formula  symmetry  method  result
tetragonal Sc2ZrBC3  P4/mmm, tetragonal  PBEsol  unit cell volume 83.16 Å³; number of formula units Z 1; volume per atom 11.88 Å³
rhombohedral NaNO3  R3m, rhombohedral  PET-MAD-S 1.6+D3(BJ) (machine-learned potential)  unit cell volume (hexagonal axes) 172.9 Å³; number of formula units Z 3
hexagonal Sc3Hf3MnTeSe  P-6, hexagonal  MACE-MPA-0 (machine-learned potential)  cell volume V 185.5 Å³; number of atoms in the cell 9
tetragonal KTi2W5Bi  P4/nmm, tetragonal  r2SCAN+rVV10  unit-cell volume 370.3 Å³; number of formula units Z 2
rhombohedral BiAlO3  -  r2SCANh  cell volume (hexagonal axes) 331.8 Å³; number of formula units Z 6
Au2InBi  Pmmm  HSE06  volume of the unit cell 98.42 Å³; number of atoms in the cell 4
monoclinic Mg3Hg2ZnTe6  Cm, monoclinic  MACE-MPA-0 (machine-learned potential)  unit cell volume 832.5 Å³; number of formula units Z 2; volume per atom 34.69 Å³
monoclinic Sr2Ag3In  Cm, monoclinic  revTPSS  cell volume 310.0 Å³; number of atoms in the cell 12; volume per atom 25.83 Å³
orthorhombic Ra(HF2)2  Fddd, orthorhombic  r²SCAN  unit-cell volume (56 atoms) 897.1 Å³; volume per atom 16.02 Å³
triclinic C17H18N2OS  P-1, triclinic  r2SCAN+rVV10  conventional cell volume 750.4 Å³; number of formula units Z 2
tetragonal LaHgAsO  P4/nmm, tetragonal  optB88-vdW+U  cell volume V 167.7 Å³; number of atoms in the cell 8
monoclinic PdNiSi2  P21/m, monoclinic  r²SCAN  volume of the unit cell (8 atoms) 107.1 Å³
PbHgTe2  R-3m  PBE  volume of the unit cell (hexagonal axes) 384.3 Å³; number of formula units Z 3; volume per atom 32.03 Å³
orthorhombic CdHg3STe3  Pmm2, orthorhombic  r2SCAN+D4  unit cell volume 260.3 Å³; number of atoms in the cell 8; volume per atom 32.53 Å³
orthorhombic HfTaNb14  Cmmm, orthorhombic  r²SCAN  volume of the unit cell 583.7 Å³; number of atoms in the cell 32
hexagonal LaAgPb  P63mc, hexagonal  PBE  unit-cell volume 168.1 Å³; number of atoms in the cell 6